[PBEsol+DMFT] InPdPtSc (space group F4̄3m): electronic heat capacity coefficient γ = 4.452 mJ/(mol K²)
[PBEsol+DMFT] AuCdNNi₂ (space group P4/mmm): electronic heat capacity coefficient γ = 14.190 mJ/(mol K²)